First-principles data

When a dilute Zn solute in L10 FePt (P4/mmm) is calculated with DFT (r2SCAN) (remark: it replaces Fe; with a chemical potential of -0.43 eV for the replaced atom), the heat of solution from its element is -0.86 eV.
We ran DFT (r2SCAN) on a dilute Sn dopant in Ti3SiN (Cmcm) (remark: it replaces Si; with a chemical potential of -2.0 eV for the replaced atom) and found that its heat of solution from its element is -0.39 eV.
We ran DFT (r2SCAN) on a dilute Sb dopant in antiperovskite Ti3AlN (remark: it replaces Al; with a chemical potential of -0.78 eV for the replaced atom) and found that its heat of solution from its element is -0.17 eV.
We ran DFT (r2SCAN) on a dilute Cu dopant in La3V2N6 (I4/mmm) (remark: it replaces V; with a chemical potential of -2.29 eV for the replaced atom) and found that its heat of solution from its element is 1.58 eV.